- TiP (P63/mmc): r²SCAN resistivity ρa at T = 300 K 24 uOhm cm, resistivity parallel to c at 300 K 36 uOhm cm
- tetragonal zirconium silicon telluride (No. 129): PBEsol + spin-orbit coupling resistivity ρa at T = 300 K 23 uOhm cm, resistivity parallel to c at 300 K 93 uOhm cm
- orthorhombic Zr-Ga compound ZrGa2 (No. 65): r²SCAN resistivity ρa at T = 300 K 17 uOhm cm, b-axis resistivity at 300 K 19 uOhm cm, resistivity parallel to c at 300 K 30 uOhm cm
- tetragonal Hf-Ga compound HfGa2 (No. 141): r²SCAN resistivity ρa at T = 300 K 20 uOhm cm, resistivity parallel to c at 300 K 33 uOhm cm
- Ca3Ag2Al7 (R-3m): r²SCAN resistivity ρa at T = 300 K 14 uOhm cm, resistivity parallel to c at 300 K 30 uOhm cm